Computed values

HSEsol run on Mg3Si2S7 (P1, No. 1) finished: net magnetic moment μ = 0.00 μB per atom
DFT (r2SCAN) run on Ti3IrH3 (titanium iridium hydride) (Pm-3n, No. 223) finished: net magnetic moment μ = 0.00 μB per atom
DFT (r2SCAN) run on Ti3Ta2Al3 (P63/mcm) finished: net magnetic moment μ = 0.00 μB per atom
r2SCAN+rVV10 run on LiCrTiS4 (lithium chromium titanium sulfide) (P2/m, No. 10) finished: net magnetic moment μ = 0.00 μB per atom